Computed values

Compound	Space group	Case	Theory	Remark	Result	expt.
O$_{4}$OsPt	Cmmm	-	phonons alone in PBEsol, at 300 K	-	mean free path of electrons at 300 K 2.2 nm	-
NaSnP	P63mc	-	r2SCAN+rVV10	-	static dielectric constant 13.9	-
Li$_{4}$O$_{5}$Zn$_{3}$	C2	temperature: 300, carriers: holes, doping: 19	r2SCAN	-	mobility of holes at 300 K by AMSET along the second-best axis 7 cm²/(V s); share of polar phonons in the pure crystal's scattering of holes at 300 K 95 %; mobility with 10¹⁹ holes per cm³ at 300 K by AMSET 7 cm²/(V s); conductivity with 10¹⁹ holes per cm³ at 300 K by AMSET 12 S/cm; peak figure of merit with holes at 300 K for an assumed lattice 0.22; holes' deformation potential 0.8 eV	-
lithium trifluoroberyllate	R-3	-	r2SCAN+rVV10	without LO-TO splitting	highest zone-center phonon frequency 950 cm⁻¹	-
2H-SiC	P63mc	at 6 GPa	PET-OMAD-S (machine-learned potential)	-	elastic constant C44 158.0 GPa; Poisson's ratio (Hill average) 0.186; longitudinal speed of sound in a polycrystal 12.21 km/s; transverse speed of sound in a polycrystal 7.588 km/s; elastic Debye temperature 1153 K	SiC (3C, F-43m) at ambient pressure: Debye temperature = 1200 K (quoted as acoustic-phonon Debye temperature, approximate); SiC (6H, P63mc) at ambient pressure: Poisson's ratio = 0.17; SiC (phase not stated) at ambient pressure: longitudinal speed of sound = 12200 m/s, or 12.2 km/s (ceramic, ultrasonic pulse-echo), transverse speed of sound = 7640 m/s (ceramic, density 3.1 g/cm3, acoustic microscopy pulse echo)
Li2CaGe2	I4/mmm	-	PBE	-	formation energy -0.46 eV per atom	-
Co$_{2}$HfV	Fm-3m	-	r2SCAN	-	net magnetic moment 0.80 μB per atom	-
orthorhombic KMnO2	Pmc21, #26	-	r2SCAN+U+rVV10	-	largest atomic moment 3.32 μB; magnetisation 0.00 T; lead of parallel spins over the best other order -48.8 meV per magnetic atom	-
CrO$_{6}$RuSr$_{2}$	R-3	double counting: following, kelvin: 600	PBEsol+DMFT at 600 K, paramagnetic	-	paramagnet's gap by DMFT 1.3 eV; paramagnet's largest lasting local moment along one axis by DMFT 2.8 μB; largest instantaneous local moment along one axis by DMFT 3.01 μB	-
body-centered cubic vanadium	-	12 GPa	r2SCAN	-	density of states within about 0.2 eV of the Fermi level 1.565 states/eV per atom; mean Fermi velocity 4.408 10⁵ m/s; Drude plasma energy (mean over directions) 8.719 eV; resistivity times mean free path, ρλ (mean over directions) 3.339 10⁻¹⁶ Ω m²	V (Im-3m) at ambient pressure: plasma energy = 5.29 eV (from infrared Drude fit, optical)
Be$_{3}$CuNa$_{2}$P$_{3}$	P6$_{3}$mc	-	PBEsol	-	density 2.71 g/cm³	-
KNi4Be2As2	P4/mmm	-	PBEsol	-	formation energy -0.40 eV per atom	-